cerium protactinium sulfide Ce4PaS10 (I4/m) | HSE06 | maximum magnitude of the atomic-sphere moment μ(Ce): 0.96 μ_B
iron gold iodide FeAuI4 (I-4) | HSE06 | maximum magnitude of the atomic-sphere moment μ(Fe): 3.86 μ_B | maximum magnitude of the atomic-sphere moment μ(I): 0.11 μ_B
manganese uranium chloride MnUCl6 (P-31c) | HSE06 | maximum magnitude of the atomic-sphere moment μ(Mn): 4.50 μ_B | maximum magnitude of the atomic-sphere moment μ(U): 1.88 μ_B
CoCr3P6Te2O24 (P1) | HSE06 | maximum magnitude of the atomic-sphere moment μ(Co): 2.51 μ_B | maximum magnitude of the atomic-sphere moment μ(Cr): 2.47 μ_B | maximum magnitude of the atomic-sphere moment μ(Te): 0.18 μ_B
francium silver fluoride FrAg3F6 (P1) | HSE06 | maximum magnitude of the atomic-sphere moment μ(Ag): 0.57 μ_B | maximum magnitude of the atomic-sphere moment μ(F): 0.11 μ_B
Sr2BiNiO6 (P21/c) | HSE06 | maximum magnitude of the atomic-sphere moment μ(Ni): 1.00 μ_B
copper nickel rhodium oxide Cu3Ni2RhO6 (C2/m) | HSE06 | maximum magnitude of the atomic-sphere moment μ(Ni): 1.64 μ_B | maximum magnitude of the atomic-sphere moment μ(Rh): 0.53 μ_B | maximum magnitude of the atomic-sphere moment μ(Cu): 0.30 μ_B
rubidium lithium vanadium iodide Rb2LiVI6 (C2/m) | HSE06 | maximum magnitude of the atomic-sphere moment μ(V): 1.98 μ_B
FeP4O12 (P21) | HSE06 | maximum magnitude of the atomic-sphere moment μ(Fe): 4.10 μ_B | maximum magnitude of the atomic-sphere moment μ(O): 0.43 μ_B
niobium(IV) sulfide (P63/mmc) | HSE06 | maximum magnitude of the atomic-sphere moment μ(Nb): 0.45 μ_B